First-principles data

## MgPd5 [Cmmm]
EAM (force field) results
cell volume: 187.0 Å³
number of atoms in the cell: 12

## Sb2Te2SeS [P-1]
SOGGA results
cell volume: 330.8 Å³
number of formula units Z: 2